Calculated properties

(201) ZnAl4O7 surface (C2/c, monoclinic), terminated by Al over O, Al and 2 O
functional: r2SCAN
outward relaxation of surface Al atoms relative to the slab center: -1.31 Å

(112) SrBiSe2F surface (P4/nmm, tetragonal), terminated by SrSe over Bi
functional: r2SCAN+rVV10
outward relaxation of surface Se atoms relative to the slab center: -0.06 Å
outward relaxation of surface Sr atoms relative to the slab center: -0.40 Å

La6BiO12 (R-3), (14-50) surface, ending in 2 O over La6BiO8
functional: r2SCAN
outward relaxation of surface O atoms relative to the slab center: -0.18 Å

(011) C3H9AsN6O4 surface (P-1, triclinic), terminated by H over H2O2
functional: r2SCAN+rVV10
outward relaxation of surface H atoms relative to the slab center: 0.03 Å

(10-10) hexagonal perovskite Ba3MgSb2O9 surface, terminated by a half-occupied layer of Ba2Mg2 over O
functional: r2SCAN
outward relaxation of surface Ba atoms relative to the slab center: -0.10 Å
outward relaxation of surface Mg atoms relative to the slab center: -0.49 Å

(10-1) Zr2CoP surface (P2_1/m, monoclinic), terminated by 2 Zr over CoP
functional: r2SCAN
outward relaxation of surface Zr atoms relative to the slab center: -0.10 Å

(010) Sr3ScSb3 surface (P2_1/c, monoclinic), terminated by Sb over Sr, a half-occupied layer of Sr, a half-occupied layer of Sr and ScSb2
functional: r2SCAN+rVV10
outward relaxation of surface Sb atoms relative to the slab center: 0.07 Å

(101) SrNdCuS3 surface (Pnma, orthorhombic), terminated by Cu over S and S
functional: r2SCAN
outward relaxation of surface Cu atoms relative to the slab center: -0.37 Å

(100) FeCo2B surface (Pnma, orthorhombic), terminated by Fe over B
functional: r2SCAN
outward relaxation of surface Fe atoms relative to the slab center: -0.18 Å

(001) BaBi2 surface (P2_1/m, monoclinic), terminated by Bi over Ba
functional: r2SCAN+rVV10
outward relaxation of surface Bi atoms relative to the slab center: -0.18 Å

(11-1) AgOF surface (P-1, triclinic), terminated by AgOF over AgOF
functional: r2SCAN
outward relaxation of surface Ag atoms relative to the slab center: -0.07 Å
outward relaxation of surface F atoms relative to the slab center: -0.01 Å
outward relaxation of surface O atoms relative to the slab center: 0.29 Å

(110) CoCr2Se4 surface (C2/m, monoclinic), terminated by Se over Cr
functional: r2SCAN
outward relaxation of surface Se atoms relative to the slab center: 0.00 Å

(211) Ba2CaReO6 surface (P-1, triclinic), terminated by O over O and Ba2CaReO2
functional: r2SCAN
outward relaxation of surface O atoms relative to the slab center: -0.23 Å

(100) GdLuO3 surface (Pnma, orthorhombic), terminated by 2 O over GdO
functional: r2SCAN
outward relaxation of surface O atoms relative to the slab center: -0.36 Å

(001) CrP2 surface (C2/m, monoclinic), terminated by P over Cr
functional: r2SCAN
outward relaxation of surface P atoms relative to the slab center: -0.14 Å